Calculated properties

We ran DFT (r2SCAN) on HfRh₆Ge₄ (No. 187) and found that its energy above hull is 60 meV/atom, its cohesive energy is 5.60 eV/atom, its states at Fermi level is 0.37 per eV per atom, its unenhanced Sommerfeld coefficient is 9.6 mJ/(mol K²), its density is 10.94 g/cm³ and its formation energy with spin-orbit coupling is -0.636 eV/atom.
When BaLaFe₂O₆ (No. 225) is calculated with r2SCAN+U, the energy above hull is 48 meV/atom, the states at Fermi level is 0.12 per eV per atom, the unenhanced Sommerfeld coefficient is 2.9 mJ/(mol K²) and the density is 6.59 g/cm³.
When Ru₂Rh₆Pt (No. 12) is calculated with DFT (r2SCAN), the energy above hull is 23 meV/atom, the cohesive energy is 5.65 eV/atom, the states at Fermi level is 1.07 per eV per atom, the unenhanced Sommerfeld coefficient is 22.77 mJ/(mol K²), the density is 13.54 g/cm³ and the formation energy with spin-orbit coupling is 0.002 eV/atom.
When YMg₃Pt₂ (No. 12) is calculated with DFT (r2SCAN), the energy above hull is 74 meV/atom, the cohesive energy is 4.24 eV/atom, the states at Fermi level is 0.44 per eV per atom, the unenhanced Sommerfeld coefficient is 6.18 mJ/(mol K²), the density is 7.42 g/cm³ and the formation energy with spin-orbit coupling is -0.781 eV/atom.
We ran DFT (r2SCAN) on FeIr2Cu (C2/m) and found that its energy above hull is 73 meV/atom, its cohesive energy is 5.74 eV/atom, its states at Fermi level is 0.69 per eV per atom, its unenhanced Sommerfeld coefficient is 6.52 mJ/(mol K²), its density is 15.75 g/cm³ and its formation energy with spin-orbit coupling is -0.044 eV/atom.
We ran DFT (r2SCAN) on Ba4Rh3NbO12 (R-3m) and found that its energy above hull is 0.0 meV/atom, its cohesive energy is 5.54 eV/atom, its states at Fermi level is 0.08 per eV per atom, its unenhanced Sommerfeld coefficient is 4.0 mJ/(mol K²) and its density is 6.95 g/cm³.
When PtCuAuZn (Pmmm) is calculated with DFT (r2SCAN), the energy above hull is 21 meV/atom, the cohesive energy is 3.94 eV/atom, the states at Fermi level is 0.19 per eV per atom, the unenhanced Sommerfeld coefficient is 1.76 mJ/(mol K²), the density is 15.09 g/cm³ and the formation energy with spin-orbit coupling is -0.318 eV/atom.
When Ce5YN6 (C2/m) is calculated with DFT (r2SCAN), the energy above hull is 12 meV/atom, the cohesive energy is 6.12 eV/atom, the states at Fermi level is 0.87 per eV per atom, the unenhanced Sommerfeld coefficient is 24.7 mJ/(mol K²) and the density is 7.52 g/cm³.
When LaGeBi (No. 63) is calculated with r2SCAN+rVV10, the energy above hull is 26 meV/atom, the cohesive energy is 4.46 eV/atom, the states at Fermi level is 0.29 per eV per atom, the unenhanced Sommerfeld coefficient is 2.01 mJ/(mol K²), the density is 8.22 g/cm³ and the formation energy with spin-orbit coupling is -0.839 eV/atom.
When ScMgAl4 (F-43m) is calculated with DFT (r2SCAN), the energy above hull is 82 meV/atom, the cohesive energy is 3.59 eV/atom, the states at Fermi level is 0.56 per eV per atom, the unenhanced Sommerfeld coefficient is 7.86 mJ/(mol K²) and the density is 2.70 g/cm³.
We ran DFT (r2SCAN) on Pd4CuTe (Cmcm) and found that its energy above hull is 46 meV/atom, its cohesive energy is 3.94 eV/atom, its states at Fermi level is 0.62 per eV per atom, its unenhanced Sommerfeld coefficient is 8.70 mJ/(mol K²), its density is 10.96 g/cm³ and its formation energy with spin-orbit coupling is -0.171 eV/atom.
When ZrCoIrAl (No. 216) is calculated with DFT (r2SCAN), the energy above hull is 0.0 meV/atom, the cohesive energy is 6.10 eV/atom, the states at Fermi level is 0.29 per eV per atom, the unenhanced Sommerfeld coefficient is 2.68 mJ/(mol K²), the density is 10.14 g/cm³ and the formation energy with spin-orbit coupling is -0.807 eV/atom.
We ran DFT (r2SCAN) on SrMnPdAs2 (I-4m2) and found that its energy above hull is 53 meV/atom, its cohesive energy is 3.80 eV/atom, its states at Fermi level is 0.39 per eV per atom, its unenhanced Sommerfeld coefficient is 4.65 mJ/(mol K²) and its density is 6.38 g/cm³.
We ran r2SCAN+rVV10 on Bi₂AsTe (No. 166) and found that its energy above hull is 95 meV/atom, its cohesive energy is 2.71 eV/atom, its states at Fermi level is 0.54 per eV per atom, its unenhanced Sommerfeld coefficient is 5.08 mJ/(mol K²), its density is 8.69 g/cm³ and its formation energy with spin-orbit coupling is -0.024 eV/atom.
We ran DFT (r2SCAN) on Sc3CoRh2 (P-3m1) and found that its energy above hull is 7 meV/atom, its cohesive energy is 5.43 eV/atom, its states at Fermi level is 0.28 per eV per atom, its unenhanced Sommerfeld coefficient is 4.02 mJ/(mol K²) and its density is 6.79 g/cm³.
When Sr₃Pd₂Zn₄ (No. 12) is calculated with DFT (r2SCAN), the energy above hull is 33 meV/atom, the cohesive energy is 2.59 eV/atom, the states at Fermi level is 0.49 per eV per atom, the unenhanced Sommerfeld coefficient is 10.26 mJ/(mol K²) and the density is 5.65 g/cm³.